Computed values

According to r²SCAN with spin–orbit coupling, ZrSe$_{5}$ (Cmcm) (remark: The undoped crystal's own electrons and holes change the coefficient by 10 μV/K or more up to 10¹⁸ per cm³ at 300 K, up to 10¹⁹ at 600 K and up to 10²⁰ at 900 K, and the second set's often at heavier doping and lower temperature too. Those values, of which some even have their sign reversed, hang on the gap, and on giving electrons and holes the same relaxation time. r2SCAN usually makes a gap too narrow. HSE06 gives these bands a gap of 0.19 eV) has a thermoelectric power of the undoped crystal parallel to the c axis at 300 K of 75 μV K⁻¹, a thermoelectric power of the undoped crystal parallel to the c axis at 600 K of 53 μV K⁻¹ and a thermoelectric power of the undoped crystal parallel to the c axis at 900 K of 33 μV K⁻¹.
According to r²SCAN, Mg6Pd2Au (P-3m1) has an electric field gradient V$_{zz}$ at Pd of -1.46 ×10²¹ V/m², a η of the EFG at Pd of 0.00, a magnitude of e²qQ/h at the Pd site of 23.4 MHz and a maximum palladium nuclear quadrupole resonance (NQR) frequency of 7.01 MHz.